Crystal & Space group & Case & Theory & Remark & Result \\
\hline
Cu9SbAs2S12 & I-42m & electrons & r2SCAN with spin–orbit coupling & The undoped crystal's own electrons and holes change the coefficient by 10 μV/K or more up to 10²⁰ per cm³ at 300 K, up to 10²⁰ at 600 K and up to 10²¹ at 900 K, and the second set's often at heavier doping and lower temperature too. Those values, of which some even have their sign reversed, hang on the overlap, and on giving electrons and holes the same relaxation time. r2SCAN can close a real gap. HSE06 gives these bands a gap of 0.62 eV & S (900 K, doping 1e+18 cm⁻³) 31 μV/K; S (900 K, doping 1e+19 cm⁻³) 29 μV/K; S (900 K, doping 1e+21 cm⁻³) -81 μV/K \\
Ba2ZnBiSb & Cmc2_1 & holes & HSE06 with spin–orbit coupling & - & S (900 K, doping 1e+19 cm⁻³) 210 μV/K; S (900 K, doping 1e+20 cm⁻³) 169 μV/K; S (900 K, doping 1e+21 cm⁻³) 47 μV/K \\
BaS3 & P-42_1m & holes & HSE06 with spin–orbit coupling & - & S (900 K, doping 1e+18 cm⁻³) 778 μV/K; S (900 K, doping 1e+19 cm⁻³) 580 μV/K; S (900 K, doping 1e+20 cm⁻³) 384 μV/K; S (900 K, doping 1e+21 cm⁻³) 198 μV/K \\
CdSnAsP & I212121 & electrons & r2SCAN with spin–orbit coupling & The undoped crystal's own electrons and holes change the coefficient by 10 μV/K or more up to 10¹⁸ per cm³ at 900 K, and the second set's often at heavier doping and lower temperature too. Those values hang on the gap, and on giving electrons and holes the same relaxation time. r2SCAN usually makes a gap too narrow. HSE06 gives these bands a gap of 0.75 eV & S (900 K, doping 1e+18 cm⁻³) -187 μV/K; S (900 K, doping 1e+19 cm⁻³) -121 μV/K \\
Bi2Si3O9 & P6_3/m & electrons & HSE06 with spin–orbit coupling & - & S (900 K, doping 1e+18 cm⁻³) -699 μV/K; S (900 K, doping 1e+19 cm⁻³) -501 μV/K; S (900 K, doping 1e+20 cm⁻³) -305 μV/K; S (900 K, doping 1e+21 cm⁻³) -122 μV/K \\
SiTeS & P21/c & holes & HSE06 with spin–orbit coupling & - & S (900 K, doping 1e+18 cm⁻³) 798 μV/K; S (900 K, doping 1e+19 cm⁻³) 599 μV/K; S (900 K, doping 1e+20 cm⁻³) 401 μV/K; S (900 K, doping 1e+21 cm⁻³) 204 μV/K \\
Ba2TeF2 & I4/mmm & holes & r2SCAN with spin–orbit coupling & - & S (900 K, doping 1e+18 cm⁻³) 744 μV/K; S (900 K, doping 1e+19 cm⁻³) 546 μV/K; S (900 K, doping 1e+20 cm⁻³) 351 μV/K; S (900 K, doping 1e+21 cm⁻³) 178 μV/K \\
ScSbTe3 & Pnma & electrons & HSE06 with spin–orbit coupling & - & S (900 K, doping 1e+18 cm⁻³) -492 μV/K; S (900 K, doping 1e+19 cm⁻³) -419 μV/K; S (900 K, doping 1e+20 cm⁻³) -224 μV/K; S (900 K, doping 1e+21 cm⁻³) -56 μV/K \\
BaMgAs2 & Fmm2 & holes & r2SCAN with spin–orbit coupling & The undoped crystal's own electrons and holes change the coefficient by 10 μV/K or more up to 10²⁰ per cm³ at 300 K, up to 10²¹ at 600 K and up to 10²¹ at 900 K, and the second set's often at heavier doping and lower temperature too. Those values, of which some even have their sign reversed, hang on the gap, and on giving electrons and holes the same relaxation time. r2SCAN usually makes a gap too narrow. HSE06 gives these bands a gap of 0.12 eV & S (900 K, doping 1e+18 cm⁻³) -106 μV/K; S (900 K, doping 1e+19 cm⁻³) -106 μV/K; S (900 K, doping 1e+20 cm⁻³) -104 μV/K; S (900 K, doping 1e+21 cm⁻³) 54 μV/K \\
Hg2Cr2O8·H2O & C2/c & electrons & r2SCAN with spin–orbit coupling & - & S (900 K, doping 1e+18 cm⁻³) -798 μV/K; S (900 K, doping 1e+19 cm⁻³) -599 μV/K; S (900 K, doping 1e+20 cm⁻³) -401 μV/K; S (900 K, doping 1e+21 cm⁻³) -202 μV/K \\
AgRh(SO4)2 & C2/m & holes & HSE06 with spin–orbit coupling & - & S (900 K, doping 1e+18 cm⁻³) 786 μV/K; S (900 K, doping 1e+19 cm⁻³) 588 μV/K; S (900 K, doping 1e+20 cm⁻³) 390 μV/K; S (900 K, doping 1e+21 cm⁻³) 192 μV/K \\
Na3Rh(NO2)6 & R-3m & holes & r2SCAN with spin–orbit coupling & - & S (900 K, doping 1e+18 cm⁻³) 807 μV/K; S (900 K, doping 1e+19 cm⁻³) 608 μV/K; S (900 K, doping 1e+20 cm⁻³) 410 μV/K; S (900 K, doping 1e+21 cm⁻³) 208 μV/K \\
Ba3Sc2TeO9 & P6_3mc & electrons & HSE06 with spin–orbit coupling & - & S (900 K, doping 1e+18 cm⁻³) -613 μV/K; S (900 K, doping 1e+19 cm⁻³) -416 μV/K; S (900 K, doping 1e+20 cm⁻³) -223 μV/K; S (900 K, doping 1e+21 cm⁻³) -64 μV/K \\
CH4LiO3P & P2_1/c & electrons & r2SCAN with spin–orbit coupling & - & S (900 K, doping 1e+18 cm⁻³) -574 μV/K; S (900 K, doping 1e+19 cm⁻³) -376 μV/K; S (900 K, doping 1e+20 cm⁻³) -188 μV/K \\
C4H5AgN4S2 & P-1 & holes & r2SCAN with spin–orbit coupling & The holes are so heavy that they may hop rather than move in bands, which the calculation assumes & S (900 K, doping 1e+18 cm⁻³) 745 μV/K; S (900 K, doping 1e+19 cm⁻³) 546 μV/K; S (900 K, doping 1e+20 cm⁻³) 347 μV/K; S (900 K, doping 1e+21 cm⁻³) 145 μV/K \\
BeP2 & C2/c & holes & HSE06 with spin–orbit coupling & - & S (900 K, doping 1e+18 cm⁻³) 660 μV/K; S (900 K, doping 1e+19 cm⁻³) 462 μV/K; S (900 K, doping 1e+20 cm⁻³) 271 μV/K; S (900 K, doping 1e+21 cm⁻³) 114 μV/K \\
cuprite-type Ag2O & - & holes & r2SCAN with spin–orbit coupling & The undoped crystal's own electrons and holes change the coefficient by 10 μV/K or more up to 10¹⁹ per cm³ at 300 K, up to 10²⁰ at 600 K and up to 10²⁰ at 900 K, and the second set's often at heavier doping and lower temperature too. Those values, of which some even have their sign reversed, hang on the gap, and on giving electrons and holes the same relaxation time. r2SCAN usually makes a gap too narrow. HSE06 gives these bands a gap of 0.99 eV & S (900 K, doping 1e+18 cm⁻³) -61 μV/K; S (900 K, doping 1e+19 cm⁻³) -41 μV/K; S (900 K, doping 1e+20 cm⁻³) 144 μV/K; S (900 K, doping 1e+21 cm⁻³) 168 μV/K \\
pyrochlore Y2Pt2O7 & - & holes & HSE06 with spin–orbit coupling & The holes are so heavy that they may hop rather than move in bands, which the calculation assumes & S (900 K, doping 1e+18 cm⁻³) 858 μV/K; S (900 K, doping 1e+19 cm⁻³) 660 μV/K; S (900 K, doping 1e+20 cm⁻³) 461 μV/K; S (900 K, doping 1e+21 cm⁻³) 261 μV/K \\
ordered Hf0.5Ti0.5S2 & P2/m & electrons & r2SCAN with spin–orbit coupling & The undoped crystal's own electrons and holes change the coefficient by 10 μV/K or more up to 10¹⁹ per cm³ at 600 K and up to 10²⁰ at 900 K, and the second set's often at heavier doping and lower temperature too. Those values, of which some even have their sign reversed, hang on the gap, and on giving electrons and holes the same relaxation time. r2SCAN usually makes a gap too narrow. HSE06 gives these bands a gap of 1.08 eV & S (900 K, doping 1e+18 cm⁻³) 64 μV/K; S (900 K, doping 1e+19 cm⁻³) -96 μV/K; S (900 K, doping 1e+20 cm⁻³) -343 μV/K; S (900 K, doping 1e+21 cm⁻³) -182 μV/K \\
Ge3F8 & P2_1/c & holes & r2SCAN with spin–orbit coupling & - & S (900 K, doping 1e+18 cm⁻³) 786 μV/K; S (900 K, doping 1e+19 cm⁻³) 588 μV/K; S (900 K, doping 1e+20 cm⁻³) 390 μV/K; S (900 K, doping 1e+21 cm⁻³) 196 μV/K \\
Ca5Nb4O15 & P-3m1 & electrons & r2SCAN with spin–orbit coupling & - & S (900 K, doping 1e+18 cm⁻³) -795 μV/K; S (900 K, doping 1e+19 cm⁻³) -596 μV/K; S (900 K, doping 1e+20 cm⁻³) -398 μV/K; S (900 K, doping 1e+21 cm⁻³) -201 μV/K \\
Ag2ZnGeTe4 & I-4 & electrons & HSE06 with spin–orbit coupling & - & S (900 K, doping 1e+18 cm⁻³) -415 μV/K; S (900 K, doping 1e+19 cm⁻³) -373 μV/K; S (900 K, doping 1e+20 cm⁻³) -197 μV/K; S (900 K, doping 1e+21 cm⁻³) -75 μV/K \\
Y4Te2SeS4 & C2/m & electrons & r2SCAN with spin–orbit coupling & - & S (900 K, doping 1e+18 cm⁻³) -729 μV/K; S (900 K, doping 1e+19 cm⁻³) -531 μV/K; S (900 K, doping 1e+20 cm⁻³) -332 μV/K; S (900 K, doping 1e+21 cm⁻³) -130 μV/K \\
InV3O9 & C2/c & holes & r2SCAN with spin–orbit coupling & The holes are so heavy that they may hop rather than move in bands, which the calculation assumes & S (900 K, doping 1e+18 cm⁻³) 853 μV/K; S (900 K, doping 1e+19 cm⁻³) 655 μV/K; S (900 K, doping 1e+20 cm⁻³) 457 μV/K; S (900 K, doping 1e+21 cm⁻³) 261 μV/K \\